First-principles data

At the r²SCAN level, Ca2Ac3NpN6 (P-1) shows a nearest neighbours (Np–N) of 2.08 Å, a nearest neighbours (Ac–N) of 2.54 Å and a nearest neighbours (Ca–N) of 2.58 Å. At the r²SCAN level, rhombohedral strontium bismuth oxide (SrBiO3) (No. 167) shows a nearest neighbours (Bi–O) of 2.20 Å and a nearest neighbours (Sr–O) of 2.50 Å. At the r²SCAN level, cubic Li6O5PBr (No. 216) shows a nearest neighbours (P–O) of 1.55 Å, a nearest neighbours (Li–O) of 1.93 Å and a nearest neighbours (Li–Br) of 2.93 Å. At the r2SCAN+rVV10 level, triclinic C13H13Cl3CuN4O2 (No. 2) shows a nearest neighbours (H–Cl) of 2.10 Å. According to r2SCAN+rVV10, buckhornite (AuBiPb2Te2S3) has a nearest neighbours (Bi–S) of 2.61 Å, a nearest neighbours (Au–Te) of 2.68 Å and a nearest neighbours (Pb–S) of 2.81 Å. According to r²SCAN, tetragonal EuCaH2Br2 (No. 99) has a nearest neighbours (Ca–H) of 2.36 Å, a nearest neighbours (Eu–H) of 2.42 Å, a nearest neighbours (Ca–Br) of 3.08 Å and a nearest neighbours (Eu–Br) of 3.10 Å. According to r2SCAN+rVV10, C14H12MnN6O6 (P21/c) has a nearest neighbours (O–H) of 0.98 Å, a nearest neighbours (N–H) of 1.03 Å, a nearest neighbours (C–H) of 1.08 Å, a nearest neighbours (C–O) of 1.24 Å, a nearest neighbours (C–N) of 1.31 Å and a nearest neighbours (C–C) of 1.38 Å. According to r²SCAN, Rb3TcN3 (P21/c) has a nearest neighbours (Tc–N) of 1.77 Å and a nearest neighbours (Rb–N) of 2.71 Å. At the r²SCAN level, cubic intermetallic ZrRu2 (No. 227) shows a nearest neighbours (Ru–Ru) of 2.59 Å and a nearest neighbours (Zr–Ru) of 3.04 Å. According to r²SCAN, trigonal gadolinium magnesium manganese hydride (GdMg2MnH8) (No. 164) has a nearest neighbours (Mn–H) of 1.61 Å, a nearest neighbours (Mg–H) of 1.97 Å and a nearest neighbours (Gd–H) of 2.36 Å. According to r²SCAN, monoclinic calcium cobalt phosphide (CaCo3P2) (No. 12) has a nearest neighbours (Co–P) of 2.15 Å and a nearest neighbours (Ca–P) of 2.82 Å. According to r2SCAN+rVV10, ReCO4N3H6 (P-1) has a nearest neighbours (N–H) of 1.01 Å, a nearest neighbours (C–N) of 1.33 Å and a nearest neighbours (Re–O) of 1.73 Å. According to r2SCAN+rVV10, monoclinic rubidium potassium sodium chloride (RbKNaCl3) (No. 11) has a nearest neighbours (Na–Cl) of 2.71 Å, a nearest neighbours (K–Cl) of 3.09 Å and a nearest neighbours (Rb–Cl) of 3.27 Å. At the r²SCAN level, monoclinic sodium silver zinc fluoride (NaAgZn2F6) (No. 15) shows a nearest neighbours (Zn–F) of 1.90 Å, a nearest neighbours (Na–F) of 2.21 Å and a nearest neighbours (Ag–F) of 2.48 Å. At the r2SCAN+rVV10 level, tetragonal intermetallic RuBi4 (No. 125) shows a nearest neighbours (Ru–Bi) of 2.87 Å. At the r2SCAN+rVV10 level, monoclinic tantalum niobium sulfide (TaNb2S6) (No. 12) shows a nearest neighbours (Nb–S) of 2.44 Å and a nearest neighbours (Ta–S) of 2.45 Å. At the r2SCAN+rVV10 level, C20H14F2O3 (P-1) shows a nearest neighbours (C–H) of 1.08 Å, a nearest neighbours (C–O) of 1.23 Å, a nearest neighbours (C–F) of 1.35 Å and a nearest neighbours (C–C) of 1.38 Å. According to r2SCAN+U, monoclinic PuCs2O2Br4 (No. 14) has a nearest neighbours (Pu–O) of 1.74 Å, a nearest neighbours (Pu–Br) of 2.83 Å and a nearest neighbours (Cs–O) of 3.34 Å. At the r²SCAN level, rhombohedral intermetallic YNi2RhGa4 (No. 166) shows a nearest neighbours (Ni–Ga) of 2.45 Å, a nearest neighbours (Rh–Ga) of 2.55 Å and a nearest neighbours (Y–Ga) of 2.96 Å. At the r2SCAN+U level, monoclinic Li3MnHP2O8 (No. 4) shows a nearest neighbours (H–O) of 1.04 Å, a nearest neighbours (P–O) of 1.52 Å, a nearest neighbours (Li–O) of 1.93 Å and a nearest neighbours (Mn–O) of 2.13 Å. At the r²SCAN level, tetragonal calcium cadmium oxide (CaCdO2) (No. 123) shows a nearest neighbours (Ca–O) of 2.37 Å and a nearest neighbours (Cd–O) of 2.37 Å. At the r²SCAN level, orthorhombic intermetallic La2AuSn (No. 38) shows a nearest neighbours (Au–Sn) of 3.03 Å and a nearest neighbours (La–Au) of 3.20 Å. At the r²SCAN level, monoclinic intermetallic Ca8Ni2Zn (No. 8) shows a nearest neighbours (Ca–Ni) of 2.91 Å and a nearest neighbours (Ca–Zn) of 3.15 Å. At the r2SCAN+U level, orthorhombic CoLa2O4 shows a nearest neighbours (Co–O) of 1.98 Å and a nearest neighbours (La–O) of 2.32 Å.